Calculated properties

Crystal; Space group; Method; C11 [GPa]; C12 [GPa]; C13 [GPa]; C22 [GPa]; C23 [GPa]; C33 [GPa]
Fe2O9S2; C2/m; r2SCAN+U; 119; 51.8; 21.1; 258; 60.8; 49.1